InMg₂ (Immm) by HSE06 → atomic volume 22.9 Å³/atom
TiCuBi₂S₅ (Cmc2₁) by r²SCAN+rVV10 → ⟨q_Bader⟩(Bi) 1.25 e, ⟨q_Bader⟩(Cu) 0.51 e, ⟨q_Bader⟩(Ti) 1.76 e, ⟨q_Bader⟩(S) -0.96 e
SnIn₂Pd₄Ca (R3̄m) by PBEsol → DOS near E_F (about ±0.4 eV) 0.346 states/eV per atom, polycrystalline shear modulus in the Voigt-Reuss-Hill approximation 30.47 GPa, E_VRH 83.65 GPa, single-crystal elastic constant C11 167.1 GPa, single-crystal elastic constant C12 88.53 GPa, single-crystal elastic constant C13 80.10 GPa
H-terminated diamond (111)–PdCu interface by r²SCAN with HSE06 band edges (remark: this method failed its lab check) → n-type SBH 4.71 eV, p-type SBH 0.59 eV
AlZnPt₂Ba (I4̄m2) by r2SCAN → wavelength at the reflectance minimum 440 nm, dip reflectance 46 %
Pt₃Nb₂ (015) surface (Immm) by r2SCAN → surface formation energy 2.30 J/m2
EuBaLiO₃ (Cmcm) by r2SCAN → effective electron mass in the a direction 4.1 m0, m_e*[010] 7.9 m0, electron effective mass m_e* along the c direction 12 m0
Zn₅Rh (P6̄2m) by r2SCAN → real dielectric function ε_1(633 nm) -8.3, absorptive part ε_2 of the complex permittivity for 633 nm light 13